r²SCAN predicts that rhombohedral Pt1 Ru3 Sc4 (space group R-3m) has an unscreened Drude ħω_p of 6.24 eV, an unscreened plasma energy (minimum over polarisation directions) of 6.15 eV, a lowest plasmon frequency of 11.58 eV, a −ε1/ε2 at 633 nm of 0.07, a solar absorptance αs (opaque) of 42 % and a VLT (10 nm film) of 33 %.
r²SCAN gives the (103) face of triclinic B2 Pd13 (space group P-1) (top layer B2 Pd13, then B2 Pd13) a surface relaxation Δz of the outer B atoms (relative to the slab center, outward positive) of 0.04 Å.
r2SCAN+rVV10 predicts that the ferroelectric orthorhombic ZrO2 (110)/tetragonal Ba3SiO5 (112) interface, coincidence cell 2 has a work per unit area to separate the interface into two free surfaces of 1.53 J m-2, a shortest distance across the interface of 1.97 Å and an interface dipole of 1.78 eV.
r2SCAN+rVV10 predicts that chalcopyrite MgGeSb2 has a K0 of 46 GPa.
r²SCAN predicts that tetragonal As1 Pt4 Si2 Sr2 (space group I-4m2) has an avg. Bader charge (Sr) of 1.43 e, an avg. Bader charge (Pt) of -1.08 e, an avg. Bader charge (Si) of 0.84 e and an avg. Bader charge (As) of -0.22 e.
r²SCAN predicts that trigonal Ca1 O6 Os2 (space group P-31m) has an unsigned quadrupole coupling constant (QCC) of O of 2.80 MHz and a position of the highest-frequency peak in the oxygen NQR spectrum of 0.750 MHz.
GGA-PBEsol predicts that CoAuIn3 (space group P3m1) (at 3 GPa) has a density of electronic states g(E) within roughly 0.2 eV on either side of the Fermi level of 0.333 states/eV per atom, a polarization-averaged intraband plasma energy of 4.264 eV, a ħω_p,ab of 4.691 eV, a c-axis Drude plasma frequency of 3.246 eV, a ⟨ρλ⟩ (orientational average) of 18.75 10⁻¹⁶ Ω m² and a basal-plane ρλ of 15.70 10⁻¹⁶ Ω m².
HSE gives BaSi6ON8 (space group Imm2) a calculated minimum direct energy gap of 5.72 eV and a calculated fundamental gap including spin–orbit effects of 5.62 eV.
r²SCAN gives monoclinic Ce1 La1 Li2 S4 (space group P2/m) a μ_0M_s of 0.064 T.
BEEF-vdW predicts that monoclinic Ac2 Lu2 S1 Te5 (space group Cm) has a V/N of 33.7 Å³/atom.
r2SCAN+rVV10 gives monoclinic Ac1 Sb1 Te4 Tl2 (space group P2/m) a Sb–Te nearest-neighbor distance of 3.13 Å, an Ac–Te nearest-neighbor distance of 3.29 Å and a Tl–Te nearest-neighbor distance of 3.38 Å.
r2SCAN+rVV10 with HSE06 band edges gives a vacant As site in monoclinic As1 In3 Se3 (space group Cm) (remark: further charges may be stable) a ZPL of the conduction-band-to-defect transition (initial charge state 0) of 0.56 eV, a Franck–Condon shift for electron capture at charge 0 of 0.47 eV, a mean phonon energy Eph for capture of an electron by the 0 charge state of 15 meV, a Huang–Rhys factor S (lower bound, electron capture, q = 0) of 31.6 and a classical barrier for nonradiative electron capture in the 0 charge state of 0.00 eV.
r²SCAN gives cubic Au1 In1 Ni4 (space group F-43m) a DOS at EF with SOC of 0.79 per eV per atom.
r²SCAN gives Mg5Zr (space group P4/mmm) a plasma energy of 4.76 eV, a vF,rms of 6.78 ×10⁵ m/s, a ρλ of 15.5 ×10⁻¹⁶ Ω m², a plasma frequency along the direction where it is lowest of 3.65 eV, a plasma frequency along the direction where it is highest of 5.22 eV and a product of resistivity and electron mean free path along the most favourable axis of 13.2 ×10⁻¹⁶ Ω m².
HSE06+BSE predicts that orthorhombic O8 Si1 Ti1 Zr2 (space group Imm2) has a binding energy Eb of the lowest-energy direct exciton of 0.573 eV and a real part of the complex refractive index at 589 nm with excitonic effects of 2.271.
r2SCAN+rVV10 gives monoclinic C6H18O8P2Zn (space group C2/c) a second-order elastic constant C46 of -2.4 GPa.
r²SCAN gives cubic N11 P6 Rb3 (space group P4132) a K0 of 69 GPa.
r²SCAN gives monoclinic In2 Si4 Sr3 (space group C2/m) a Bader volume averaged over Sr sites of 20.3 Å^3, a Bader volume averaged over In sites of 24.7 Å^3 and a Bader volume averaged over Si sites of 30.3 Å^3.
r²SCAN gives FeRh6Ga (space group C2/m) a resistivity–mean free path product along the worst axis of 22.9 ×10⁻¹⁶ Ω m².
PET-OMat-S (machine-learned potential) gives the (11-20) face of rhombohedral Pb4 Se1 Sn1 Te4 (space group R-3m) (9.0 Å thick) a surface energy γ of 0.19 J m-2.
PET-OMat-S (machine-learned potential) predicts that tetragonal Bi3 Cu1 Hf2 (space group P-4m2) has a V/N of 23.9 Å³/atom.
r²SCAN gives tetragonal Ir2 La1 Ti2 (space group I4/mmm) a volumetric mass density of 10.26 g/cm^3, an energy relative to the most stable decomposition products of -53 meV per atom, a cohesion energy of 6.39 eV atom⁻¹ and a DOS at the Fermi level of 0.96 per eV per atom.
rVV10 gives a sheet of HgPF6Br (space group P1) (2 layers) a cleavage energy of 0.62 J m-2.
r²SCAN predicts that SnTe2 (space group Pa-3) (-1.5% biaxial strain in the (111) plane) has an elastic strain energy of 0.971 meV per atom and a direction-averaged in-plane stress σip (positive for tension) of -0.284 GPa.
HSE gives LuSi2 (space group I41/amd) a density of electronic states g(E) within roughly 0.2 eV on either side of the Fermi level of 0.250 states/eV per atom.
r²SCAN predicts that MgRu5Al6 (space group Immm) has a D(EF) of 0.22 per eV per atom.
r2SCAN shifted to the HSE06 gap predicts that tetragonal Mg1 O12 Pb4 Ti2 W1 (space group I4/mmm) has a n(0) of 2.49, a high-frequency dielectric constant of 6.21, a real refractive index (589 nm) of 2.60, a long-wavelength birefringence of 0.012, a Δn at 589 nm of 0.018 and an Abbe number of 18.
r2SCAN+rVV10 gives CsAg2TcBr8 (space group P-1) a net spin moment of 0.00 μB/atom.
r2SCAN+rVV10 gives Pm-3m HoTl(100) on P-4m2 AlInP2(001) [zincblende (100)] (remark: this method failed a lab check: work of separation) a work per unit area to separate the interface into two free surfaces of 2.69 J m-2.
r2SCAN+D3(BJ)+SOC predicts that InAl7N5AsP2 (space group Pm) (+1% uniaxial strain along [010]) has a V/N of 14.4 Å³/atom.
r2SCAN+rVV10 gives triclinic C20H16MnN6O10 (space group P-1) a K/μ of 2.17, a longitudinal elastic wave velocity (vl) of 4.14 km/s, a transverse acoustic velocity of 2.22 km/s, a mean acoustic wave velocity of 2.47 km/s, a Debye temp. of 350 K and a κ_min of 1.1 W/(m K).
r2SCAN+rVV10 predicts that La6CoPt2Br3 (space group C2/m) has a resistivity–mean free path product along the worst axis of 152 ×10⁻¹⁶ Ω m² and a current spin polarization of -11 %.